DFT results

formula & space group & method & magnetic moment per atom [μB/atom] \\
\hline
Cl₅CsLi₄ & Cmc2₁ & r2SCAN+rVV10 & 0.0 \\